DFT results

compound & space group & method & result \\
\hline
monazite-type neodymium arsenate & - & r²SCAN & unit cell volume (Z = 4) 319.4 Å³ \\
Fe$_{3}$GaB & C2/m & r²SCAN & unit cell volume (Z = 4) 220.6 Å³; volume per atom 11.03 Å³ \\
tantalum disilicide & Fddd & HSE & volume of the unit cell (24 atoms) 348.9 Å³; volume per atom 14.54 Å³ \\
Ag$_{3}$In$_{5}$ & Pmmm & r²SCAN+SOC & unit-cell volume 174.9 Å³; number of formula units Z 1; volume per atom 21.86 Å³ \\
TaVMoRh & F$\bar{4}$3m & GGA-PBEsol & unit cell volume 237.1 Å³; number of formula units Z 4; volume per atom 14.82 Å³ \\
Mg2CoRhO6 & R3 & r²SCAN & unit cell volume (hexagonal axes, Z = 3) 288.6 Å³ \\
thallium tricyanomethanide & P$\bar{1}$ & r²SCAN & unit-cell volume (Z = 2) 302.6 Å³ \\
La6AlCrO2 & Fm-3m & MACE-MPA-0 (machine-learned potential) & unit cell volume (40 atoms) 1038 Å³; volume per atom 25.94 Å³ \\
HfUN2 & P4/mmm & MS-B86bl & volume of the unit cell (4 atoms) 50.80 Å³; volume per atom 12.70 Å³ \\
AgCuZnAl & F$\bar{4}$3m & r²SCAN & cell volume V (16 atoms) 228.1 Å³ \\
TiRu$_{3}$B$_{2}$ & Cmc2$_{1}$ & r²SCAN & unit-cell volume (96 atoms) 1095 Å³ \\
InRu$_{2}$Al$_{3}$ & P4/mmm & r²SCAN+rVV10 & volume of the conventional unit cell (6 atoms) 89.80 Å³ \\
SrMgPt$_{2}$Ga$_{4}$ & Amm2 & r²SCAN & unit-cell volume (16 atoms) 301.9 Å³; volume per atom 18.87 Å³ \\
Mg$_{8}$Ge$_{7}$CAs$_{12}$P$_{4}$ & P1 & r²SCANh & unit cell volume 731.5 Å³; number of formula units Z 1 \\
RuSi$_{2}$O$_{6}$ & P4$_{2}$/mnm & r²SCAN & unit cell volume 156.8 Å³; number of formula units Z 2; volume per atom 8.710 Å³ \\
Ag$_{5}$S$_{2}$Cl & C2/m & PET-OMat-S (machine-learned potential) & unit cell volume (16 atoms) 339.8 Å³ \\